According to r²SCAN, monoclinic CrNi$_2$Pt$_8$ [C2/m, monoclinic] has a states at Fermi level with spin-orbit coupling of 0.93 per eV per atom and a cohesive energy with spin-orbit coupling of 5.04 eV/atom. According to r2SCAN+rVV10, orthorhombic Ba$_5$Sb$_4$ (100) on top of cubic YNiBi (100) has a work of separation of 1.33 J/m², a shortest distance across of 2.55 Å and an interface dipole of 0.33 eV.